Calculated properties

When S vacancy in MgCd2Se2S [Cmc21] (in the growth that favours it most) is calculated with r²SCAN+rVV10 with HSE06 band edges (remark: further charges may be stable), the formation energy for EF in the middle of the band gap is 1.53 eV.
We ran r²SCAN+rVV10 with HSE06 band edges on interstitial Te (Te_{i}) in indium(III) telluride (In2Te3) [I41md, tetragonal] (at the chemical potential limit most favorable to the defect) (remark: further charges may be stable) and found that its formation energy for EF in the middle of the band gap is 0.31 eV.
When C on Bi's site in La3Au3Bi4 [I-43d] (in the growth that favours it most) is calculated with r²SCAN+rVV10 with HSE06 band edges, the formation energy for EF in the middle of the band gap is 3.88 eV.
When Ag-site Sr (SrAg) in silver zinc aluminum fluoride (AgZnAlF6) [P-31c, trigonal] (at the chemical potential limit most favorable to the defect) is calculated with r²SCAN with HSE06 band edges (remark: further charges may be stable), the formation energy for EF in the middle of the band gap is 1.08 eV.
When a vacant Sr site (VSr) in strontium zirconium oxide (Sr2Zr3O8) [C2/m, monoclinic] (at the chemical potential limit most favorable to the defect) is calculated with r²SCAN with HSE06 band edges, the formation energy for EF in the middle of the band gap is 2.03 eV.
When a Tm atom occupying a Pd lattice site in PdLi2O2 [Immm] (in the growth that favours it most) is calculated with r²SCAN with HSE06 band edges (remark: further charges may be stable), the formation energy for EF in the middle of the band gap is 2.14 eV.
We ran r²SCAN with HSE06 band edges on interstitial Be in RbZnBe3F9 [P-6c2] (in the growth that favours it most) (remark: further charges may be stable) and found that its formation energy for EF in the middle of the band gap is 1.67 eV.
We ran r²SCAN+rVV10 with HSE06 band edges on Te-site O (OTe) in zinc telluride (ZnTe) (at the chemical potential limit most favorable to the defect) and found that its formation energy for EF in the middle of the band gap is 1.93 eV.